DFT results

With r2SCAN0, we obtain for CrOCl in Pmmn a total spin moment per formula unit of 3.0 μB.
With r²SCAN, we obtain for L10 PtCo in P4/mmm a total spin moment per formula unit of 2.48 μB.
Calculations on LiCa2Ge2 in P4/mbm with r²SCAN yield a total spin moment per formula unit of 0.00 μB.
Calculations on NH4VP2O7 in P21/c with r2SCAN+U yield a total spin moment per formula unit of 2.00 μB.